First-principles data

At the r2SCAN level, chalcopyrite AgAlS2 (I-42d) shows an average second-order on-site IFC of Ag atoms of 44 N/m, an average second-order on-site IFC of Al atoms of 203 N/m and an average second-order on-site IFC of S atoms of 156 N/m.

According to HSE06, migration of the K vacancy in antifluorite K2S (-1 charge state) (remark: not checked against measurements) has an E_mig for a single NN jump of 3.70 Å of 0.28 eV.

At the r2SCAN with HSE06 band edges level, the Cd_P defect in CdSiP2 chalcopyrite (growth conditions most conducive to defect formation) shows an E_f(q = +2, EF = E_VBM) of 0.75 eV, an E_f(q = +1, EF = E_VBM) of 1.09 eV, an E_f(q = -1, EF = E_VBM) of 3.92 eV and an E_f(q = -2, EF = E_VBM) of 6.36 eV.

At the r2SCAN+rVV10 with HSE06 band edges level, the In_Cu defect in ordered CuInTe1.5S0.5 (C2) (growth conditions most conducive to defect formation) (remark: further charges may be stable) shows an E_f(q = +2, EF = E_VBM) of -0.06 eV and an E_f(q = 0, EF = E_VBM) of 1.56 eV.

At the HSE06 with spin–orbit coupling level, the CdSeTe (Te fraction 0.125)/Cd0.3125Mg0.6875S0.9375Se0.0625 heterojunction, coherently strained to (110)-oriented Zn0.375Cd0.625Se shows a conduction band offset (Cd0.3125Mg0.6875S0.9375Se0.0625 relative to CdSe0.875Te0.125) of 0.638 eV, a valence band offset (CdSe0.875Te0.125 relative to Cd0.3125Mg0.6875S0.9375Se0.0625) of 1.17 eV, a computed energy gap of CdSe0.875Te0.125 of 1.17 eV and a computed energy gap of Cd0.3125Mg0.6875S0.9375Se0.0625 of 2.97 eV.

According to r2SCAN, Y2Mg3Zn2 (C2/m) has a ΔEf of -0.2 eV/atom.

At the r2SCAN+rVV10 level, R-3m SnSb2Te4(0001) on P312 SrGeTeO6(11-22) shows a work of interfacial separation of 0.32 J/m^2, a shortest film–substrate distance of 2.02 angstrom and an interface dipole potential step ΔV of -0.84 eV.

At the r2SCAN level, Ti3MoN4 (Pm-3m) shows a rigidity modulus of 166 GPa, an E-modulus of 422 GPa, a Poisson ratio (ν) of 0.27, a calculated density of 6.37 g/cc, a bulk modulus of elasticity of 312 GPa and a universal anisotropy index A^U of 0.22.

According to r2SCAN, SrPb2UO8 (Cmmm) has a hole mass along the b-axis of 0.45 m_0, an effective hole mass along the crystallographic c axis of 8.4 m_0 and a hole effective mass along the a axis of 14 m_0.

At the r2SCAN+U level, Ca2MgFe(CO3)4 (P-1) (T/K = 600) shows a κL,a of 2.5 W/(m K), a lattice thermal conductivity along [010] of 2.0 W/(m K) and a κph ∥ c of 2.2 W/(m K).

At the r2SCAN level, TiMn2Ga4 (I4/mmm) shows a mean Bader charge on titanium atoms of 1.23 e, a mean Bader charge on manganese atoms of 0.30 e and a mean Bader charge on gallium atoms of -0.46 e.

According to HSE06, the Te_i defect in MgBe2Te3 (Cc) has a (1-/2-) thermodynamic transition level above the valence band edge of 2.17 eV and a (1-/2-) thermodynamic transition level below the conduction band edge of 0.58 eV.

At the PBEsol level, CrB3 (R-3m) (remark: doubtful: the average over energy may be far from the value at the Fermi level itself, and can even change the other way) shows an electronic density of states near the Fermi level (within about 0.2 eV) of 0.207 states/eV per atom.

According to r2SCAN, LiCa2SiN3 (P21/c) has a ΔEf of -1.2 eV/atom.

According to r2SCAN+rVV10, Cs3YSb2Te6 (C2/m) has a ΔEf of -1.0 eV/atom.

According to r2SCAN, Fe5CoRh2 (I4/mmm) has an imaginary part of the interband dielectric function at 3 eV of 22 and an imaginary part of the interband dielectric function at 5 eV of 6.2.